Calculated properties

We ran PBEsol+DMFT on Al4FeSc2Ge2 in I4/mmm and found that its electronic heat capacity coefficient γ is 10.440 mJ/(mol K²).